When monoclinic Bi4GaAlSb6 [Pm] is calculated with PET-OMat-S (machine-learned potential), the unit cell volume is 397.0 Å³ and the number of formula units Z is 1.
When Cs2NaLuF6 [Fm-3m] is calculated with r²SCAN, the unit cell volume is 720.8 Å³ and the number of atoms in the cell is 40.
We ran r²SCAN on IrPdCuSn [F-43m] and found that its unit cell volume (16 atoms) is 241.9 Å³ and its volume per atom is 15.12 Å³.
When orthorhombic CaMnSnO4 [Imma] is calculated with r2SCAN+U, the unit cell volume (Z = 4) is 383.3 Å³.
We ran r2SCAN+D3(BJ) on P2AsSe2 [C2/m] and found that its unit cell volume (Z = 4) is 435.1 Å³.
When hexagonal AlNbC2 [P-6] is calculated with PET-OMat-S (machine-learned potential), the unit cell volume is 141.5 Å³ and the number of atoms in the cell is 12.
We ran BLYP on orthorhombic Zr2VGe6 [C222] and found that its unit cell volume (Z = 2) is 334.2 Å³ and its volume per atom is 18.56 Å³.
When BaIrSiO6 [P312] is calculated with r2SCAN+rVV10, the unit cell volume is 123.2 Å³, the number of formula units Z is 1 and the volume per atom is 13.69 Å³.
We ran HSE on monoclinic ZnCd2Hg4STe6 [Cm] and found that its unit cell volume (Z = 2) is 921.4 Å³.
When HfPdAu2 [Pmmn] is calculated with r²SCAN, the unit cell volume (8 atoms) is 137.4 Å³.
We ran GGA-PBEsol on rhombohedral SnSTe [R3m] and found that its unit cell volume (hexagonal axes) is 228.1 Å³ and its number of formula units Z is 3.
When hexagonal HfZr5S6 [P-62m] is calculated with SevenNet-0 (machine-learned potential), the unit cell volume is 240.6 Å³ and the number of atoms in the cell is 12.
We ran GGA-PBEsol on α-NaBH4 [F-43m] and found that its unit cell volume (24 atoms) is 215.8 Å³.
When orthorhombic CsNd2CuSe4 [Cmcm] is calculated with HSE, the unit cell volume is 939.2 Å³, the number of atoms in the cell is 32 and the volume per atom is 29.35 Å³.
We ran r²SCAN on tetragonal TiTaPtZn [P4mm] and found that its unit cell volume is 63.69 Å³, its number of formula units Z is 1 and its volume per atom is 15.92 Å³.
When tetragonal KGaCuAs2 [P-4m2] is calculated with PET-OMAD-S (machine-learned potential), the unit cell volume is 123.7 Å³ and the number of atoms in the cell is 5.